{"formula": "HfAu", "sg": "P4/nmm", "xc": "DFT-HSE06", "volume of the conventional unit cell (4 atoms) [Å³]": 77.57, "volume per atom [Å³]": 19.39}
{"formula": "TiSHI", "sg": "#160", "xc": "HSE06+D3", "volume of the conventional unit cell (hexagonal axes) [Å³]": 205.0, "number of formula units Z": 3, "volume per atom [Å³]": 17.09}
{"formula": "LuB4", "sg": "P4/mbm", "xc": "PET-MAD-S 1.6 (machine-learned potential)", "volume of the conventional unit cell (20 atoms) [Å³]": 194.9}
{"formula": "Ca6SeTeS4", "sg": "#5", "xc": "DFT-PBEsol", "volume of the conventional unit cell (Z = 2) [Å³]": 584.2}
{"formula": "MnFeO3", "sg": "P21", "xc": "r2SCAN+U", "volume of the conventional unit cell (Z = 8) [Å³]": 430.4, "volume per atom [Å³]": 10.76}
{"formula": "NaTiVCl6", "sg": "C2/c", "xc": "r2SCAN+U", "volume of the conventional unit cell (36 atoms) [Å³]": 852.5, "volume per atom [Å³]": 23.68}
{"formula": "MgZrO3 (magnesium zirconate)", "sg": "#148", "xc": "rigid-ion Morse (force field)", "volume of the conventional unit cell (hexagonal axes, Z = 6) [Å³]": 358.7}
{"formula": "CsCd4As3", "sg": "C2/m", "xc": "DFT-PBEsol", "volume of the conventional unit cell [Å³]": 438.0, "number of atoms in the cell": 16}